{"formula": "LiY2BCl2", "sg": "P-3m1", "xc": "r2SCAN meta-GGA", "magnetic moment per atom [μB per atom]": 0.00}
{"formula": "RbPt2", "sg": "Cmmm", "xc": "r2SCAN meta-GGA", "magnetic moment per atom [μB per atom]": 0.00}
{"formula": "Pb3HgF8", "sg": "Pm-3m", "xc": "r2SCAN meta-GGA", "magnetic moment per atom [μB per atom]": 0.00}
{"formula": "La2RhGe3", "sg": "P-6m2", "xc": "r2SCAN meta-GGA", "magnetic moment per atom [μB per atom]": 0.00}
{"formula": "KCaSb", "sg": "F-43m", "xc": "r2SCAN meta-GGA", "magnetic moment per atom [μB per atom]": 0.00}
{"formula": "Sr3Sn4Se7", "sg": "P1", "xc": "r²SCAN+rVV10", "magnetic moment per atom [μB per atom]": 0.00}
{"formula": "K3P", "sg": "P6_3/mmc", "xc": "LAK", "magnetic moment per atom [μB per atom]": 0.00}
{"formula": "Ba2SrWO6", "sg": "R-3", "xc": "r²SCAN+rVV10", "magnetic moment per atom [μB per atom]": 0.00}
{"formula": "NaFe2O4", "sg": "Cm", "xc": "r2SCAN meta-GGA", "magnetic moment per atom [μB per atom]": 0.00}
{"formula": "Lu3ScO6", "sg": "R-3", "xc": "r2SCAN meta-GGA", "magnetic moment per atom [μB per atom]": 0.00}
{"formula": "CuSe", "sg": "Cmcm", "xc": "r²SCAN+rVV10", "magnetic moment per atom [μB per atom]": 0.00}
{"formula": "RaSrNb2O7", "sg": "Cmc2_1", "xc": "r2SCAN meta-GGA", "magnetic moment per atom [μB per atom]": 0.00}
{"formula": "AgSnBSe4", "sg": "I-4", "xc": "r²SCAN+rVV10", "magnetic moment per atom [μB per atom]": 0.00}
{"formula": "Na2Ni2GeSi", "sg": "P4mm", "xc": "DFT (PBEsol)", "magnetic moment per atom [μB per atom]": 0.00}
{"formula": "NiAs-type PtBi", "xc": "r2SCAN meta-GGA", "magnetic moment per atom [μB per atom]": 0.00}
{"formula": "ScV3O9", "sg": "R32", "xc": "r2SCAN meta-GGA", "magnetic moment per atom [μB per atom]": 0.00}
{"formula": "HoPd2Ge2", "sg": "I4/mmm", "xc": "DFT (PBE)", "remark": "4f moments left out", "magnetic moment per atom [μB per atom]": 0.00}
{"formula": "K2CuAlP2", "sg": "Ibam", "xc": "DFT (PBE)", "magnetic moment per atom [μB per atom]": 0.00}
{"formula": "Cr2Si2O7", "sg": "C2/m", "xc": "r²SCAN+U", "magnetic moment per atom [μB per atom]": 0.00}
{"formula": "BeCrO4", "sg": "I-4", "xc": "r2SCAN meta-GGA", "magnetic moment per atom [μB per atom]": 0.00}
{"formula": "tetragonal BiOBr", "sg": "P4/nmm", "xc": "r2SCAN meta-GGA", "magnetic moment per atom [μB per atom]": 0.00}
{"formula": "Sr2As2O3Se2", "sg": "C2/c", "xc": "r2SCAN meta-GGA", "magnetic moment per atom [μB per atom]": 0.00}
{"formula": "Li5CuAs2", "sg": "Pmmn", "xc": "r²SCAN+rVV10", "magnetic moment per atom [μB per atom]": 0.00}
{"formula": "PaRe2", "sg": "I4_1/amd", "xc": "r2SCAN meta-GGA", "magnetic moment per atom [μB per atom]": 0.00}